First-principles data

PBE0 gives Ni3TeO6-type Mn₂FeWO₆ a unit-cell volume (hexagonal axes, Z = 3) of 341.7 Å³.
DFT-PBEsol gives TaCr₂ [I4₁/amd] a unit-cell volume of 161.2 Å³ and a number of atoms in the cell of 12.
DFT-HSE06 gives NbPdSi [Pnma] a unit-cell volume of 179.1 Å³ and a number of formula units Z of 4.
PET-OMat-S (machine-learned potential) predicts that tetragonal YC2 [I4/mmm] has a unit-cell volume of 83.76 Å³, a number of atoms in the cell of 6 and a volume per atom of 13.96 Å³.